DFT (r2SCAN) predicts that Bi₃AlO₆ (No. 36) has a bulk modulus −V(∂P/∂V) of 39.1 GPa. DFT (r2SCAN) predicts that Bi₃ZrNbO₉ (No. 4) has a bulk modulus −V(∂P/∂V) of 68.0 GPa.